DFT results

We ran r2SCAN meta-GGA on La8Ga2Sn in C2/m and found that its EFG Vzz (Ga) is 1.92 ×10²¹ V/m², its (Vxx − Vyy)/Vzz at the Ga site is 0.66, its magnitude of the Ga quadrupole coupling constant is 7.92 MHz, its maximum gallium nuclear quadrupole resonance (NQR) frequency is 4.24 MHz, its EFG Vzz (Sn) is -3.80 ×10²¹ V/m² and its (Vxx − Vyy)/Vzz at the Sn site is 0.82.

When tetragonal intermetallic SrRhSn in P4/nmm, tetragonal is calculated with r2SCAN+rVV10, the EFG Vzz (Sr) is -0.72 ×10²¹ V/m², the (Vxx − Vyy)/Vzz at the Sr site is 0.00, the magnitude of the Sr quadrupole coupling constant is 5.33 MHz, the maximum strontium nuclear quadrupole resonance (NQR) frequency is 0.888 MHz, the EFG Vzz (Rh) is -2.07 ×10²¹ V/m² and the (Vxx − Vyy)/Vzz at the Rh site is 0.00.